Calculated properties

Cu2CdSiTe2S2 [#5] was studied in r2SCAN+rVV10, where its volume of the conventional unit cell equals 366.2 Å³, its number of atoms in the cell equals 16 and its volume per atom equals 22.89 Å³. NaCl-type SrS was studied in PBEsol, where its volume of the conventional unit cell equals 213.8 Å³ and its number of atoms in the cell equals 8.